Simulation summary

Formula, Symmetry, Theory, Result
Y3RuAl3Ge2, No. 189, r2SCAN meta-GGA, E_above_hull 0.0 meV/atom; cohesive energy 5.00 eV per atom; density of states at the Fermi level 0.26 per eV per atom; Sommerfeld constant without mass enhancement 5.58 mJ/(mol K²); D_calc 5.54 g/cc
Ca2Pd4Ge3Sb, No. 115, r2SCAN meta-GGA, E_above_hull 59 meV/atom; cohesive energy 4.17 eV per atom; density of states at the Fermi level 0.44 per eV per atom; Sommerfeld constant without mass enhancement 10.3 mJ/(mol K²); D_calc 7.09 g/cc; formation enthalpy with spin-orbit coupling -0.690 eV per atom
Fe2Ge, No. 139, r2SCAN meta-GGA, E_above_hull 86 meV/atom; cohesive energy 4.38 eV per atom; density of states at the Fermi level 0.59 per eV per atom; Sommerfeld constant without mass enhancement 4.17 mJ/(mol K²); D_calc 8.04 g/cc
La7NBr12, R-3, r2SCAN+rVV10, E_above_hull 69 meV/atom; cohesive energy 4.62 eV per atom; density of states at the Fermi level 0.35 per eV per atom; Sommerfeld constant without mass enhancement 16.6 mJ/(mol K²); D_calc 5.08 g/cc
ThCrB4, No. 55, r2SCAN meta-GGA, E_above_hull 0.0 meV/atom; cohesive energy 6.27 eV per atom; density of states at the Fermi level 0.22 per eV per atom; Sommerfeld constant without mass enhancement 3.12 mJ/(mol K²); D_calc 8.43 g/cc; formation enthalpy with spin-orbit coupling -0.570 eV per atom
Rh2PdAl8, P-1, r2SCAN meta-GGA, E_above_hull 101 meV/atom; cohesive energy 4.57 eV per atom; density of states at the Fermi level 0.31 per eV per atom; Sommerfeld constant without mass enhancement 8.0 mJ/(mol K²); D_calc 5.28 g/cc
Y6CuTe5, No. 12, r2SCAN+rVV10, E_above_hull 0.0 meV/atom; cohesive energy 4.94 eV per atom; density of states at the Fermi level 0.29 per eV per atom; Sommerfeld constant without mass enhancement 8.2 mJ/(mol K²); D_calc 6.01 g/cc; formation enthalpy with spin-orbit coupling -1.375 eV per atom
Sc3HfNi2, No. 26, r2SCAN meta-GGA, E_above_hull 27 meV/atom; cohesive energy 4.95 eV per atom; density of states at the Fermi level 0.90 per eV per atom; Sommerfeld constant without mass enhancement 12.66 mJ/(mol K²); D_calc 6.48 g/cc; formation enthalpy with spin-orbit coupling -0.328 eV per atom
Mo2Ni3Ir4, C2/m, r2SCAN meta-GGA, E_above_hull 67 meV/atom; cohesive energy 6.14 eV per atom; density of states at the Fermi level 0.97 per eV per atom; Sommerfeld constant without mass enhancement 20.61 mJ/(mol K²); D_calc 15.78 g/cc; formation enthalpy with spin-orbit coupling -0.180 eV per atom
SrRh2Zn3, Cmcm, r2SCAN meta-GGA, E_above_hull 0.0 meV/atom; cohesive energy 3.30 eV per atom; density of states at the Fermi level 0.36 per eV per atom; Sommerfeld constant without mass enhancement 5.04 mJ/(mol K²); D_calc 7.33 g/cc
Hf3Pd12Au, No. 123, r2SCAN meta-GGA, E_above_hull 0.0 meV/atom; cohesive energy 5.19 eV per atom; density of states at the Fermi level 0.24 per eV per atom; Sommerfeld constant without mass enhancement 9.1 mJ/(mol K²); D_calc 13.24 g/cc; formation enthalpy with spin-orbit coupling -0.709 eV per atom
Sr2FeIr2, Immm, r2SCAN meta-GGA, E_above_hull 77 meV/atom; cohesive energy 4.72 eV per atom; density of states at the Fermi level 0.47 per eV per atom; Sommerfeld constant without mass enhancement 5.55 mJ/(mol K²); D_calc 9.15 g/cc; formation enthalpy with spin-orbit coupling -0.208 eV per atom
La3CoC4, No. 12, r2SCAN meta-GGA, E_above_hull 0.0 meV/atom; cohesive energy 6.19 eV per atom; density of states at the Fermi level 0.19 per eV per atom; Sommerfeld constant without mass enhancement 3.60 mJ/(mol K²); D_calc 6.39 g/cc
Ti5Sn3B, No. 193, r2SCAN meta-GGA, E_above_hull 0.0 meV/atom; cohesive energy 4.92 eV per atom; density of states at the Fermi level 0.73 per eV per atom; Sommerfeld constant without mass enhancement 15.57 mJ/(mol K²); D_calc 6.55 g/cc; formation enthalpy with spin-orbit coupling -0.540 eV per atom
Mg3PdAu, No. 63, r2SCAN meta-GGA, E_above_hull 37 meV/atom; cohesive energy 3.09 eV per atom; density of states at the Fermi level 0.28 per eV per atom; Sommerfeld constant without mass enhancement 3.30 mJ/(mol K²); D_calc 7.16 g/cc; formation enthalpy with spin-orbit coupling -0.562 eV per atom
La3IrAg, P-1, r2SCAN meta-GGA, E_above_hull 38 meV/atom; cohesive energy 4.85 eV per atom; density of states at the Fermi level 0.88 per eV per atom; Sommerfeld constant without mass enhancement 10.40 mJ/(mol K²); D_calc 8.04 g/cc; formation enthalpy with spin-orbit coupling -0.478 eV per atom